Calculated properties

Ag2Au [#8]; r2SCAN; total DOS at the Fermi energy calculated with SOC 0.26 per eV per atom
spinel zinc indate [#227]; r2SCAN; density 6.71 g/cm^3; formation energy with respect to competing phases 33 meV per atom; cohesive energy 4.28 eV per atom